Computed values

1. amorphous MgAl2O4, interstitial Ag, mean over sites: DFT-HSE06 (remark: this method missed its lab check; a learned potential made the glass; only 2 of 6 sites gave a value) vertical level above valence band (charge +2 to +3) -1.27 eV, vertical level below conduction band (charge +2 to +3) 6.51 eV
2. amorphous Nb2O5, Ga on Nb's site, mean over sites: DFT-HSE06 (remark: this method missed its lab check; a learned potential made the glass; only 1 of 6 sites gave a value) vertical level above valence band (charge -4 to -3) 1.54 eV, vertical level below conduction band (charge -4 to -3) 2.70 eV
3. non-crystalline O-In (40 at.% In, balance O), Al$_\text{In}$ defect, mean over sites: DFT-HSE06 (remark: this method missed its lab check; a learned potential made the glass; often inside a band) vertical level above valence band (charge +1 to 0) 2.16 eV, vertical level below conduction band (charge +1 to 0) 0.00 eV
4. non-crystalline O-Si-N (36.4 at.% Si and 18.2 at.% N, balance O), Te$_\text{Si}$ defect, mean over sites: DFT-HSE06 (remark: this method missed its lab check in oxides; a learned potential made the glass; HSE06 spreads holes too much in silica; often inside a band) vertical level above valence band (charge 0 to +1) -0.45 eV, vertical level below conduction band (charge 0 to +1) 5.96 eV, vertical level above valence band (charge 0 to -1) 5.43 eV, vertical level below conduction band (charge 0 to -1) 0.03 eV